crystal  symmetry  case  functional  remark  result
Mg3Zr2  R-3m  +1% biaxial strain in the (0001) plane  DFT (r2SCAN)  -  minimum optical phonon frequency ω_min at the Γ point (imaginary modes negative) 65.43 cm^-1
Mg2TiCd  P4/mmm  -  hybrid DFT (HSE06)  not the ground state  minimum optical phonon frequency ω_min at the Γ point (imaginary modes negative) 132.7 cm^-1
RbAlF4  P4/mmm  -  PET-MAD-S 1.6 (machine-learned potential)  -  minimum optical phonon frequency ω_min at the Γ point (imaginary modes negative) 84.81 cm^-1
NaAgCdSnO4  I-4  -  DFT (PBEsol)  -  minimum optical phonon frequency ω_min at the Γ point (imaginary modes negative) 34.83 cm^-1
Mg2IrSi2  P4/mbm  -  PET-OMAD-S (machine-learned potential)  -  minimum optical phonon frequency ω_min at the Γ point (imaginary modes negative) 45.71 cm^-1
Cs2PdBr3Cl  Amm2  -  AM05  -  minimum optical phonon frequency ω_min at the Γ point (imaginary modes negative) 49.47 cm^-1
InAl3P2Sb2  Cmm2  -  SG4  -  minimum optical phonon frequency ω_min at the Γ point (imaginary modes negative) 51.30 cm^-1
cubic K2LiAlH6  -  -  DFT (LDA)  -  minimum optical phonon frequency ω_min at the Γ point (imaginary modes negative) 162.1 cm^-1; average ε∞ 3.819; long-wavelength index of refraction (isotropic average) 1.954; signed birefringence (nε − nω) 0.000
RhNi3  I4/mmm  -  PET-OMat-S (machine-learned potential)  -  minimum optical phonon frequency ω_min at the Γ point (imaginary modes negative) 172.5 cm^-1
SrNiSi  P4/nmm  -1% biaxial strain in the (001) plane  DFT (r2SCAN)  -  minimum optical phonon frequency ω_min at the Γ point (imaginary modes negative) 85.56 cm^-1
FrRbK2OI2  I4mm  -  PET-MAD-S 1.6 (machine-learned potential)  -  minimum optical phonon frequency ω_min at the Γ point (imaginary modes negative) 32.74 cm^-1
W5MoN6  P3m1  -  MACE-MPA-0 (machine-learned potential)  -  minimum optical phonon frequency ω_min at the Γ point (imaginary modes negative) 30.43 cm^-1
LiK2BiBr6  R3  -  DFT (PBEsol)  -  minimum optical phonon frequency ω_min at the Γ point (imaginary modes negative) 27.36 cm^-1; average ε∞ 3.827; long-wavelength index of refraction (isotropic average) 1.956; signed birefringence (nε − nω) 0.013
CaCu2SiP  I4mm  -  hybrid DFT (HSE06)  -  minimum optical phonon frequency ω_min at the Γ point (imaginary modes negative) 107.2 cm^-1
TaCoNiTi  F-43m  -  PET-OMat-S (machine-learned potential)  -  minimum optical phonon frequency ω_min at the Γ point (imaginary modes negative) 78.45 cm^-1
Au2SnSb  R-3m  +0.75% biaxial strain in the (11-20) plane  DFT (r2SCAN)  -  minimum optical phonon frequency ω_min at the Γ point (imaginary modes negative) 77.29 cm^-1
LuHAt2  P63/mmc  at 4 GPa  PET-MAD-S 1.6+D3(BJ) (machine-learned potential)  -  minimum optical phonon frequency ω_min at the Γ point (imaginary modes negative) 21.35 cm^-1
CuGa3P2Te2  P-4m2  -  DFT (r2SCAN)  -  minimum optical phonon frequency ω_min at the Γ point (imaginary modes negative) 50.85 cm^-1; κl,avg (300 K) 12.29 W/(m·K); in-plane (⊥ c) lattice thermal conductivity at 300 K 14.67 W/(m·K); κL along the c axis at 300 K 7.528 W/(m·K); average lattice thermal conductivity of the isotopically pure crystal at 300 K 12.73 W/(m·K)
RuCuGa2  Fm-3m  -  DFT (LDA)  -  minimum optical phonon frequency ω_min at the Γ point (imaginary modes negative) 131.9 cm^-1
BaAg2Si2  I4/mmm  -  DFT (r2SCAN)  -  minimum optical phonon frequency ω_min at the Γ point (imaginary modes negative) 66.54 cm^-1
Pd8Cu  I4/mmm  -  DFT (PBEsol)  -  minimum optical phonon frequency ω_min at the Γ point (imaginary modes negative) 121.2 cm^-1
Zr2V3Mn  R-3m  -  hybrid DFT (HSE06)  -  minimum optical phonon frequency ω_min at the Γ point (imaginary modes negative) 168.9 cm^-1
CdSb2PbO6  R3  -  hybrid DFT (HSE06)  -  minimum optical phonon frequency ω_min at the Γ point (imaginary modes negative) 50.82 cm^-1
Cs2WO2S2  C2/c  -2.25% biaxial strain in the (001) plane  DFT (r2SCAN)  -  minimum optical phonon frequency ω_min at the Γ point (imaginary modes negative) 23.85 cm^-1; average ε∞ 3.173; long-wavelength index of refraction (isotropic average) 1.781
RaIn2Br6  R3  -  r2SCAN+D3(BJ)  -  minimum optical phonon frequency ω_min at the Γ point (imaginary modes negative) 21.85 cm^-1
solid hydrogen peroxide (HO)  P41212  +1.6% biaxial strain in the (110) plane  PET-OMat-S+D3(BJ) (machine-learned potential)  -  minimum optical phonon frequency ω_min at the Γ point (imaginary modes negative) 85.10 cm^-1
RhPd  I41/amd  -  hybrid DFT (HSE06)  -  minimum optical phonon frequency ω_min at the Γ point (imaginary modes negative) 137.8 cm^-1
MgCa3O4  P-43m  on the lattice of MgCd3O4  HISS  -  minimum optical phonon frequency ω_min at the Γ point (imaginary modes negative) 151.0 cm^-1
ordered Hf0.75Zr0.25S2  C2/m  -  DFT (PBEsol)  -  minimum optical phonon frequency ω_min at the Γ point (imaginary modes negative) 15.48 cm^-1
Ag2CuPS4  I-42m  -  MACE-MPA-0 (machine-learned potential)  -  minimum optical phonon frequency ω_min at the Γ point (imaginary modes negative) 38.11 cm^-1
LiZn2GaS4  I-42m  -  DFT (r2SCAN)  -  minimum optical phonon frequency ω_min at the Γ point (imaginary modes negative) 101.8 cm^-1; average ε∞ 5.029; long-wavelength index of refraction (isotropic average) 2.242; signed birefringence (nε − nω) 0.027
BaCaAu2Ag2  P-3m1  at 2 GPa  SevenNet-l3i5 (machine-learned potential)  -  minimum optical phonon frequency ω_min at the Γ point (imaginary modes negative) 44.98 cm^-1